First-principles data

DFT (r2SCAN) predicts that Gd2Cu(SO4)2(TeO3)2 (space group P-1) has an energy above the hull (EAH) of 0.0 meV atom⁻¹, a crystal binding energy relative to isolated atoms of 4.92 eV/atom, a ρ of 5.34 g cm⁻³ and a ΔHf (incl. SOC) of -1.955 eV/atom.
r2SCAN+rVV10 predicts that PbBrCl5 (space group C2/c) has an energy above the hull (EAH) of 128 meV atom⁻¹, a crystal binding energy relative to isolated atoms of 2.19 eV/atom, a ρ of 2.83 g cm⁻³ and a ΔHf (incl. SOC) of -0.572 eV/atom.
r2SCAN+rVV10 gives triclinic C13H9ClO2 (space group P-1, #2) an energy above the hull (EAH) of 224 meV atom⁻¹, a crystal binding energy relative to isolated atoms of 5.28 eV/atom and a ρ of 1.53 g cm⁻³.
r2SCAN+rVV10 predicts that tetragonal Ba3Zr2Se7 (space group I4/mmm, #139) has an energy above the hull (EAH) of 55 meV atom⁻¹, a crystal binding energy relative to isolated atoms of 5.11 eV/atom and a ρ of 5.27 g cm⁻³.
r2SCAN+U predicts that Ni4GeVO8 (space group I-4m2) has an energy above the hull (EAH) of 8 meV atom⁻¹ and a ρ of 5.73 g cm⁻³.
r2SCAN+rVV10 gives Rb2AgSbCl6 (space group P21/c) an energy above the hull (EAH) of 3 meV atom⁻¹, a crystal binding energy relative to isolated atoms of 3.08 eV/atom, a ρ of 3.56 g cm⁻³ and a ΔHf (incl. SOC) of -1.527 eV/atom.
r2SCAN+rVV10 predicts that Rb2CeAu2Se4 (space group C2/m) has an energy above the hull (EAH) of 53 meV atom⁻¹, a crystal binding energy relative to isolated atoms of 3.87 eV/atom, a ρ of 6.84 g cm⁻³ and a ΔHf (incl. SOC) of -1.147 eV/atom.
r2SCAN+U predicts that monoclinic CsCuAsO4 (space group C2/m, #12) has an energy above the hull (EAH) of 0.0 meV atom⁻¹ and a ρ of 4.46 g cm⁻³.